Simulation summary

Formula & Space group & Functional & ħω_p [eV] & Root-mean-square Fermi velocity [×10⁵ m/s] & ρ_0 × λ [×10⁻¹⁶ Ω m²] & Plasma frequency along the direction where it is lowest [eV] & Maximum plasma frequency [eV] & Resistivity–mean free path product along the best axis [×10⁻¹⁶ Ω m²] \\
\hline
Ac₄Rh₃ & C2/m & r2SCAN meta-GGA & 3.23 & 4.66 & 23.3 & 2.92 & 3.50 & 20.7 \\